{"compound": "VMnCo₄Si₂", "space_group": "R3̄m, rhombohedral", "method": "r2SCAN with spin–orbit coupling", "spin magnetisation [T]": 1.05}
{"compound": "LaSc₂Fe", "space_group": "P4/mmm, tetragonal", "method": "r2SCAN with spin–orbit coupling", "spin magnetisation [T]": 0.06}
{"compound": "Co₂NiGa₂", "space_group": "Cmcm, orthorhombic", "method": "r2SCAN with spin–orbit coupling", "spin magnetisation [T]": 0.52}